We ran GGA-PBEsol on lutetium scandium niobium silicide (LuScNb2Si2) in P4mm and found that its cell volume V is 111.8 Å³ and its number of atoms in the cell is 6. We ran SevenNet-l3i5 (machine-learned potential) on lithium bismuth oxide (LiBiO3) in R3 and found that its conventional cell volume (hexagonal axes) is 792.7 Å³, its number of formula units Z is 12 and its volume per atom is 13.21 Å³. When Fe2CoPd in Pmmm is calculated with GGA-PBEsol, the conventional cell volume is 48.28 Å³, the number of atoms in the cell is 4 and the volume per atom is 12.07 Å³. When intermetallic Zn4Cd3InGa4 in I4mm is calculated with vdW-DF3-opt2, the unit cell volume (Z = 2) is 457.8 Å³ and the volume per atom is 19.07 Å³. We ran optB86b-vdW on BiSeI in Pnma and found that its conventional cell volume (Z = 4) is 393.1 Å³ and its volume per atom is 32.76 Å³. When copper tungsten technetium oxide (Cu2WTcO6) in R-3 is calculated with r²SCAN+U, the unit cell volume (hexagonal axes, Z = 3) is 319.2 Å³. We ran PBE+U on Cd2CrAlO5 in Ima2 and found that its cell volume V (36 atoms) is 433.4 Å³ and its volume per atom is 12.04 Å³. When TlNbOCl4 in C2 is calculated with r²SCAN+rVV10, the unit cell volume is 333.3 Å³ and the number of atoms in the cell is 14. When CsCdCO3F in P-6m2 is calculated with SevenNet-0+D3(BJ) (machine-learned potential), the volume of the unit cell (7 atoms) is 111.4 Å³. When intermetallic MnPd2 in Pnma is calculated with r²SCAN, the conventional cell volume is 178.7 Å³ and the number of atoms in the cell is 12. We ran r²SCAN on sodium actinium lead sulfide (NaAcPb2S4) in F222 and found that its volume of the unit cell is 856.7 Å³ and its number of formula units Z is 4. When potassium mercury tin telluride (K2HgSnTe4) in I-42m is calculated with GGA-PBEsol, the unit cell volume is 530.1 Å³ and the number of formula units Z is 2. We ran MS1 on Li2CdSiSe3Te in Cm and found that its unit cell volume is 409.0 Å³, its number of formula units Z is 2 and its volume per atom is 25.57 Å³. When ScTe in P-6m2 is calculated with r²SCAN, the unit cell volume (2 atoms) is 51.17 Å³. We ran r²SCAN on Ta2NbCN2 in Ama2 and found that its unit-cell volume (24 atoms) is 280.0 Å³. We ran PET-OMat-S (machine-learned potential) on TlGeI3 in P21/m and found that its unit cell volume (Z = 2) is 422.2 Å³.